Crystal & Space group & Method & Vibrational entropy (50 K) [J/(mol K)] & Vibrational entropy (100 K) [J/(mol K)] & Vibrational entropy (200 K) [J/(mol K)] & Vibrational entropy (298 K) [J/(mol K)] & Vibrational entropy (600 K) [J/(mol K)] & Vibrational entropy (1000 K) [J/(mol K)] \\
\hline
Bi2ZnF12 & P-1 & r2SCAN+rVV10 & 45 & 134 & 288 & 405 & 644 & 828 \\